- GaCuZr6Ge (P-6): PBEsol+DMFT coefficient of the T-linear term in the electronic heat capacity 24.381 mJ/(mol K²)
- ZnPtTi4 (Cmmm), constrained to the Hf4PtZn lattice: PBEsol+DMFT coefficient of the T-linear term in the electronic heat capacity 19.350 mJ/(mol K²)
- Ti3MgN (Pm-3m): PBEsol+DMFT coefficient of the T-linear term in the electronic heat capacity 8.855 mJ/(mol K²)
- B2 GaCo (Pm-3m), 20 GPa: PBEsol+DMFT coefficient of the T-linear term in the electronic heat capacity 2.994 mJ/(mol K²)